DFT results

Q: What does GGA-PBEsol give for TiZrTa$_{2}$Ge$_{2}$ (I4mm)?
A: The cell volume is 209.8 Å³ and the number of formula units Z is 2.

Q: What does r²SCAN-L give for RhIr2Al3 (P4/mmm)?
A: The cell volume (6 atoms) is 80.89 Å³ and the volume per atom is 13.48 Å³.

Task: estimate the GGA-PBEsol result for Cu6S4SeTe (P3m1).
Answer: cell volume 221.7 Å³ and number of formula units Z 1

Q: What does PET-MAD-S 1.6 (machine-learned potential) give for TiMo (P2$_{1}$/m)?
A: The cell volume (Z = 2) is 64.25 Å³.

Q: What does r²SCAN+rVV10 give for Zr$_{5}$Ge$_{3}$ (P6$_{3}$/mcm)?
A: The cell volume is 315.2 Å³ and the number of formula units Z is 2.

Q: What does HSE give for YSeS (P1)?
A: The cell volume (6 atoms) is 147.9 Å³.

Q: What does HSE12s give for ZnY3N (Pmmm)?
A: The cell volume (Z = 1) is 110.1 Å³.

Q: What does GGA-PBE give for WO3 (Cmcm)?
A: The cell volume (16 atoms) is 230.1 Å³.